First-principles data

Within r2SCAN, magnesium germanium nitride (MgGeN2) (I-42d) is found to have a phonon entropy at 50 K of 1.6 J/(mol K), a phonon entropy at 100 K of 9.6 J/(mol K), a phonon entropy at 200 K of 32.8 J/(mol K), a phonon entropy at 298 K of 56.4 J/(mol K), a phonon entropy at 600 K of 112.4 J/(mol K) and a phonon entropy at 1000 K of 160.0 J/(mol K).
NbMoSeTe3 (P3m1) was studied in PBEsol+DMFT, where its Sommerfeld coefficient equals 10.986 mJ/(mol K²).
Ru<sub>8</sub>Si (I4/mmm) was studied in PBEsol+DMFT, where its Sommerfeld coefficient equals 24.354 mJ/(mol K²).
Within r2SCAN, Ti<sub>5</sub>C<sub>4</sub>N (Immm) is found to have an E_above_hull of 0.0 meV/atom, an energy of cohesion of 7.07 eV/atom, an electronic DOS g(E<sub>F</sub>) of 0.18 per eV per atom, a γ<sub>band</sub> of 4.3 mJ/(mol K²) and a density ρ of 5.01 g/cm^3.
VFeNiPt (I-4m2) was studied in r2SCAN, where its E_above_hull equals 70 meV/atom, its energy of cohesion equals 5.24 eV/atom, its electronic DOS g(E<sub>F</sub>) equals 0.76 per eV per atom, its γ<sub>band</sub> equals 7.20 mJ/(mol K²), its density ρ equals 11.68 g/cm^3 and its formation energy with SOC equals -0.321 eV/atom.
Within r2SCAN, V<sub>4</sub>Rh<sub>5</sub>In (P4/mmm) is found to have an E_above_hull of 49 meV/atom, an energy of cohesion of 5.24 eV/atom, an electronic DOS g(E<sub>F</sub>) of 0.69 per eV per atom, a γ<sub>band</sub> of 16.2 mJ/(mol K²) and a density ρ of 9.73 g/cm^3.
Within r2SCAN, LaFe<sub>9</sub>Ge<sub>4</sub> (I4/mcm) is found to have an E_above_hull of 38 meV/atom, an energy of cohesion of 4.57 eV/atom, an electronic DOS g(E<sub>F</sub>) of 0.61 per eV per atom, a γ<sub>band</sub> of 20.3 mJ/(mol K²) and a density ρ of 7.61 g/cm^3.
Within r2SCAN+U, rhombohedral Ba2NiO6Ru (R-3m, #166) is found to have a C<sub>V</sub> at 50 K of 47 J/(mol K), a C<sub>V</sub> at 100 K of 105 J/(mol K), a C<sub>V</sub> at 200 K of 175 J/(mol K), a C<sub>V</sub> at 298 K of 207 J/(mol K), a C<sub>V</sub> at 600 K of 237 J/(mol K) and a C<sub>V</sub> at 1000 K of 245 J/(mol K).
Within PBEsol+DMFT, Ti2VSi6 (C222) is found to have a Sommerfeld coefficient of 8.019 mJ/(mol K²).
Within r2SCAN, Hf<sub>5</sub>NiSn<sub>3</sub> (P6<sub>3</sub>/mcm) is found to have an E_above_hull of 42 meV/atom, an energy of cohesion of 5.59 eV/atom, an electronic DOS g(E<sub>F</sub>) of 0.79 per eV per atom, a γ<sub>band</sub> of 16.74 mJ/(mol K²), a density ρ of 11.89 g/cm^3 and a formation energy with SOC of -0.457 eV/atom.
LaZn<sub>2</sub>Al (Cmcm) was studied in r2SCAN, where its E_above_hull equals 37 meV/atom, its energy of cohesion equals 3.05 eV/atom, its electronic DOS g(E<sub>F</sub>) equals 0.28 per eV per atom, its γ<sub>band</sub> equals 2.64 mJ/(mol K²) and its density ρ equals 5.97 g/cm^3.
Within r2SCAN+rVV10, amorphous Ge49S37Se14 (remark: a learned potential made the glass) is found to have a phonon contribution to the entropy at room temperature of 4.22 k_B per atom and a zero-point energy of 33.5 meV/atom.
Within PBEsol+DMFT, W2Co3Ni3 (R32) is found to have a Sommerfeld coefficient of 17.904 mJ/(mol K²).
Within r2SCAN, Yb<sub>2</sub>Pd<sub>3</sub>Ga<sub>9</sub> (C2/c) is found to have an E_above_hull of 0.0 meV/atom, an energy of cohesion of 3.62 eV/atom, an electronic DOS g(E<sub>F</sub>) of 0.19 per eV per atom, a γ<sub>band</sub> of 6.4 mJ/(mol K²), a density ρ of 9.09 g/cm^3 and a formation energy with SOC of -0.630 eV/atom.
Within r2SCAN, La<sub>4</sub>NiAu<sub>3</sub> (Pmm2) is found to have an E_above_hull of 20 meV/atom, an energy of cohesion of 4.55 eV/atom, an electronic DOS g(E<sub>F</sub>) of 0.82 per eV per atom, a γ<sub>band</sub> of 15.52 mJ/(mol K²), a density ρ of 9.39 g/cm^3 and a formation energy with SOC of -0.746 eV/atom.
NiPtS<sub>2</sub> (I4<sub>1</sub>22) was studied in PBEsol+DMFT, where its Sommerfeld coefficient equals 7.664 mJ/(mol K²).
Within r2SCAN, SrMg<sub>2</sub>Zn<sub>2</sub>Si<sub>2</sub> (R-3m) is found to have an E_above_hull of 118 meV/atom, an energy of cohesion of 2.71 eV/atom, an electronic DOS g(E<sub>F</sub>) of 0.24 per eV per atom, a γ<sub>band</sub> of 3.99 mJ/(mol K²) and a density ρ of 3.84 g/cm^3.
CoIrGaAl (P4mm) was studied in r2SCAN, where its E_above_hull equals 51 meV/atom, its energy of cohesion equals 5.13 eV/atom, its electronic DOS g(E<sub>F</sub>) equals 0.24 per eV per atom, its γ<sub>band</sub> equals 2.28 mJ/(mol K²), its density ρ equals 11.47 g/cm^3 and its formation energy with SOC equals -0.548 eV/atom.
Within r2SCAN, Sr<sub>4</sub>AgAu<sub>3</sub> (Pmm2) is found to have an E_above_hull of 2 meV/atom, an energy of cohesion of 3.23 eV/atom, an electronic DOS g(E<sub>F</sub>) of 0.62 per eV per atom, a γ<sub>band</sub> of 11.60 mJ/(mol K²), a density ρ of 7.27 g/cm^3 and a formation energy with SOC of -0.688 eV/atom.
Mg2LaAs2 (P-3m1) was studied in PET-OMAD-S (machine-learned potential), where its lowest zone-center optical phonon frequency (negative if imaginary) equals 111.5 cm⁻¹, its α<sub>V</sub>/3 (300 K) equals 9.114 ppm/K, its thermodynamic Grüneisen parameter γ<sub>th</sub> at room temperature equals 0.962, its constant-pressure heat capacity (Cp) at room temperature equals 118.50 J/(mol K) and its standard entropy at 298.15 K equals 174.05 J/(mol K).
Within r2SCAN+U, CaV4O10 (Pmm2) is found to have a C<sub>V</sub> at 50 K of 38 J/(mol K), a C<sub>V</sub> at 100 K of 106 J/(mol K), a C<sub>V</sub> at 200 K of 213 J/(mol K), a C<sub>V</sub> at 298 K of 270 J/(mol K), a C<sub>V</sub> at 600 K of 338 J/(mol K) and a C<sub>V</sub> at 1000 K of 360 J/(mol K).
Within r2SCAN, SrCu9Si2 (I41/amd) is found to have an E_above_hull of 32 meV/atom, an energy of cohesion of 3.98 eV/atom, an electronic DOS g(E<sub>F</sub>) of 0.39 per eV per atom, a γ<sub>band</sub> of 11.2 mJ/(mol K²) and a density ρ of 7.24 g/cm^3.
CaMgCu (Cmcm) was studied in r2SCAN, where its E_above_hull equals 32 meV/atom, its energy of cohesion equals 2.65 eV/atom, its electronic DOS g(E<sub>F</sub>) equals 0.51 per eV per atom, its γ<sub>band</sub> equals 3.63 mJ/(mol K²) and its density ρ equals 3.11 g/cm^3.
Within r2SCAN+U, MgCrF<sub>6</sub> (R-3) is found to have a phonon entropy at 50 K of 9.6 J/(mol K), a phonon entropy at 100 K of 39.2 J/(mol K), a phonon entropy at 200 K of 108.0 J/(mol K), a phonon entropy at 298 K of 165.6 J/(mol K), a phonon entropy at 600 K of 288.0 J/(mol K) and a phonon entropy at 1000 K of 386.4 J/(mol K).
cesium hexachlorouranate(IV) (Cs2UCl6) (P-3m1) was studied in r2SCAN+U, where its C<sub>V</sub> at 50 K equals 124.2 J/(mol K), its C<sub>V</sub> at 100 K equals 175.5 J/(mol K), its C<sub>V</sub> at 200 K equals 207.9 J/(mol K), its C<sub>V</sub> at 298 K equals 216.0 J/(mol K), its C<sub>V</sub> at 600 K equals 222.3 J/(mol K) and its C<sub>V</sub> at 1000 K equals 224.1 J/(mol K).
Within r2SCAN, ScZrNi2 (Fm-3m) is found to have a lowest zone-center optical phonon frequency (negative if imaginary) of 61.47 cm⁻¹, an α<sub>V</sub>/3 (300 K) of 16.14 ppm/K, a thermodynamic Grüneisen parameter γ<sub>th</sub> at room temperature of 2.519, a constant-pressure heat capacity (Cp) at room temperature of 101.60 J/(mol K) and a standard entropy at 298.15 K of 163.24 J/(mol K).
Within PBEsol+DMFT, FeCoSi (Pnma) (at 7.5 GPa) is found to have a Sommerfeld coefficient of 16.062 mJ/(mol K²).
Within r2SCAN, half-Heusler VCoSb is found to have an E_above_hull of 53 meV/atom, an energy of cohesion of 4.16 eV/atom, an electronic DOS g(E<sub>F</sub>) of 0.96 per eV per atom, a γ<sub>band</sub> of 6.81 mJ/(mol K²), a density ρ of 7.84 g/cm^3 and a formation energy with SOC of -0.180 eV/atom.
Pb<sub>2</sub>CuAuO<sub>4</sub> (P4/mmm) was studied in PBEsol+DMFT (remark: doubtful: the run may have ended in a false, metastable or unconverged electronic or spin state), where its Sommerfeld coefficient equals 10.736 mJ/(mol K²).
Within PBEsol+DMFT, CsCl-type TiCo ([001], [110] shear strain component = +2.25%) is found to have a Sommerfeld coefficient of 10.806 mJ/(mol K²).
calcium tellurite (CaTeO3) (P2<sub>1</sub>) was studied in r2SCAN, harmonic, at constant volume, where its C<sub>v</sub> (r2SCAN, harmonic, T = 298 K) equals 99.0 J/(mol K).
Nb<sub>2</sub>Co<sub>4</sub>Si<sub>3</sub> (P-3m1) was studied in PBEsol+DMFT, where its Sommerfeld coefficient equals 19.431 mJ/(mol K²).